Computed values

Calculations on Ta3C2P (#194) with r²SCAN yield a plasma energy of 4.14 eV, a square root of the mean-square Fermi velocity of 4.95 ×10⁵ m/s, a ρλ of 15.2 ×10⁻¹⁶ Ω m², a lowest free-carrier plasma energy of 3.57 eV, a ħω_p (max) of 5.10 eV and a ρ0λ along the best axis of 10.6 ×10⁻¹⁶ Ω m².

With r²SCAN, we obtain for the (110) surface of Cu2InSeS2 (#9) (half a layer of S termination above Cu and S) an E_vac − EF of 5.66 eV.

Calculations on LaRh2Ir (R-3m) with r²SCAN yield a spectral width of the indefinite-permittivity range of 0.00 eV and an interband ε2 averaged over 800–2500 nm of 57.

With r²SCAN, we obtain for Zr3SnO4F6 (#225) a ⟨ε∞⟩ of 4.22.

With r2SCAN+rVV10, we obtain for Tl2Tm2PaS6 (#12) a hole effective mass along the b axis of 33 m₀ and a hole effective mass at 3 degrees from the crystallographic a direction of 41 m₀.

Calculations on PdBi3 (#204) with r2SCAN+rVV10 yield a V/N of 29.7 Å^3/atom.

Calculations on YCuZnGe2 (#119) with r²SCAN yield a reflectivity for light of wavelength 450 nm of 52 %, a reflectivity for light of wavelength 550 nm of 50 %, a reflectivity for light of wavelength 633 nm of 50 % and a reflectivity for light of wavelength 650 nm of 50 %.

Calculations on MoOF2 (Immm) with r2SCAN+U+rVV10 yield a monolayer total magnetic moment of 2 μB per formula unit, a layer thickness d (between outermost atomic centres) of 2.53 Å, a repeat distance per layer in the bulk of 4.19 Å and a shortest interatomic distance between layers of 2.92 Å.

Calculations on the (11-20) surface of CoCuIn3 (#156) (8.8 Å film) with HSE06 yield an E_vac − EF of 4.32 eV.

Calculations on Li2CdI4 (#111) (-1.2% biaxial strain in the (001) plane) with r²SCAN yield a minimum optical phonon frequency ω_min at the Γ point (imaginary modes negative) of 39.57 cm-1, a mean high-frequency relative permittivity of 3.493, a long-wavelength index of refraction (isotropic average) of 1.869 and a double refraction (ne − no) of 0.006.

Calculations on a vacant boron site in Sr7Zr(BO3)6 (#148) with r2SCAN with HSE06 band edges yield a zero-phonon line for hole capture in charge state -3 of 3.04 eV, a reorganisation energy λ for hole capture by a centre of charge -3 of 1.13 eV, a mean phonon energy ħω for hole capture at q = -3 of 34 meV, a lower bound to the Huang-Rhys S factor for hole capture at a centre in charge state -3 of 33.5, a classical nonradiative hole-trapping barrier (defect charge -3 before capture) of 0.80 eV and a PL peak position for radiative hole capture by the -3 charge state of 1.90 eV.

Calculations on BiO(IO3) (Pca21) with r2SCAN0 yield a computed direct gap Eg^dir of 5.10 eV.

Calculations on La2CuAl6Si4 (#166) with r²SCAN yield an unscreened free-carrier plasma energy ħω_p of 3.63 eV, a smallest principal Drude plasma energy ħω_p of 1.76 eV, a lowest plasmon frequency of 14.63 eV, an opaque-surface solar absorptance α_sol of 50 %, a daylight transmission at 10 nm thickness of 23 % and a spectral width of the indefinite-permittivity range of 0.00 eV.

Calculations on EuPt4Ag (#216) with PBEsol (remark: not the ground state) yield a maximum spin magnetic moment on a single atom of 6.554 Bohr magnetons, a Voigt-Reuss-Hill Poisson ratio ν_VRH of 0.309, an isotropic aggregate VP of 4.143 km/s, a polycrystalline transverse sound velocity of 2.180 km/s and a Debye temperature from elastic constants of 278.5 K.

Calculations on C6H4Cl2N2NiO (#13) with r2SCAN+rVV10 yield a shear modulus μ of 11.8 GPa, a Young modulus of 30.8 GPa, a transverse contraction ratio of 0.30, a theoretical density of 2.27 g/cc, an inverse volume compressibility of 25.0 GPa and an elastic anisotropy (universal index) of 2.6.

Calculations on a neutral scandium antisite on the aluminum site in YSc2Al (#123) (32-atom cell) with r2SCAN+SOC yield a density of electronic states g(E) within roughly 0.4 eV on either side of the Fermi level of 1.208 states/eV per atom.

With r²SCAN, we obtain for Rb2AgPu3O12 (#166) an E_above_hull of 56 meV/atom, an E_coh of 4.84 eV atom⁻¹, a theoretical density of 6.40 g/cc and a formation energy per atom including spin-orbit coupling of -2.255 eV atom⁻¹.

With r²SCAN, we obtain for Li3SrP2 (#12) a Vzz(Sr) of 1.92 ×10²¹ V/m², an EFG asymmetry parameter η at the Sr site of 0.52, a magnitude of CQ(Sr) of 14.2 MHz and a highest-frequency Sr NQR line of 2.31 MHz.

Calculations on K4Fe2O5 (#14) with r2SCAN+U yield a mean on-site interatomic force constant (IFC) for K of 52 N/m, a mean on-site interatomic force constant (IFC) for Fe of 329 N/m and a mean on-site interatomic force constant (IFC) for O of 159 N/m.

With r²SCAN, we obtain for In3Zr3TiS8 (#166) a V/N of 23.3 Å^3/atom.

With r²SCAN, we obtain for Hf2CuAuGa2 (#156) a plasma energy of 2.60 eV, a square root of the mean-square Fermi velocity of 4.31 ×10⁵ m/s, a ρλ of 35.9 ×10⁻¹⁶ Ω m², a lowest free-carrier plasma energy of 2.01 eV, a ħω_p (max) of 2.84 eV and a ρ0λ along the best axis of 31.6 ×10⁻¹⁶ Ω m².

With r²SCAN, we obtain for the (10-11) surface of PuS (plutonium monosulphide) (#166) (half a layer of S termination above Pu) a mean in-plane tensile surface stress of 0.1 N/m.

With r²SCAN, we obtain for Y6Si5 (Ibam) a CIE 1976 lightness of 74, an a* value of 2, a b* of -1 and a chroma C* of 2.

Calculations on a (001) surface slab of TiCoGa2 (about 9 Å thick (on the ordered crystal's own axes), with Al for the outermost Ga) with LDA yield a density of electronic states g(E) within roughly 0.2 eV on either side of the Fermi level of 0.475 states/eV per atom.